r2SCAN+D3(BJ)-ATM run on RbNbO3 in R3m finished: unit cell volume (hexagonal axes) = 203.7 Å³, number of formula units Z = 3
DFT (r2SCAN) run on Zn3Ge3N4 in #164 finished: volume of the conventional unit cell (Z = 2) = 260.0 Å³, volume per atom = 13.00 Å³
DFT (PBEsol) run on GaZn2BaSi in #107 finished: unit cell volume = 203.4 Å³, number of atoms in the cell = 10
PET-OMat-S (machine-learned potential) run on BiPd2Sr in #59 finished: conventional cell volume = 202.9 Å³, number of formula units Z = 2, volume per atom = 25.36 Å³
DFT (PBEsol) run on Rh2CoSe2S2 in #74 finished: unit cell volume = 465.4 Å³, number of formula units Z = 4
GAM run on TaZrSi in #139 finished: conventional cell volume = 209.8 Å³, number of formula units Z = 4
DFT (PBE) run on MoSiC2 in R3m finished: unit cell volume (hexagonal axes) = 140.5 Å³, number of formula units Z = 3
hybrid DFT (HSE06) run on InK4Br5 in #87 finished: unit cell volume = 744.1 Å³, number of atoms in the cell = 20, volume per atom = 37.21 Å³
r2SCAN+rVV10 run on CuS2 in Pnnm finished: unit-cell volume (Z = 2) = 96.84 Å³, volume per atom = 16.14 Å³
DFT (r2SCAN) run on Ga2AgBa in #63 finished: unit-cell volume = 404.0 Å³, number of atoms in the cell = 16
DFT (r2SCAN) run on FeN in F-43m finished: unit cell volume (Z = 4) = 87.60 Å³
DFT (r2SCAN) run on PtLaGe2Si in #107 finished: unit-cell volume = 195.9 Å³, number of atoms in the cell = 10